* orthorhombic SnCa₂: HSE06 + SOC Seebeck tensor component S_cc at 600 K without doping -227 μV/K, Seebeck tensor component S_cc at 900 K without doping -177 μV/K
* LaPSe₄ (P2₁/m, #11): r2SCAN+rVV10 minimum P–Se interatomic distance 2.16 Å, minimum La–Se interatomic distance 2.98 Å
* InCu₃O₆ (Cmmm, #65): r2SCAN F_vib(50 K) 68 meV atom⁻¹, F_vib(100 K) 67 meV atom⁻¹, F_vib(200 K) 59 meV atom⁻¹, F_vib(298 K) 44 meV atom⁻¹, F_vib(600 K) -38 meV atom⁻¹, F_vib(1000 K) -201 meV atom⁻¹
* RuLi₃H₇ (P4₂/mnm, #136): r2SCAN density of states effective mass for electrons 1.1 mₑ, effective conduction band density of states (300 K) 3.1e+19 per cm³, energy separation between the two lowest conduction bands 0.48 eV, hole effective mass m_p* 15 mₑ, valence band DOS mass 13 mₑ, effective density of states for holes at T = 300 K 1.1e+21 per cm³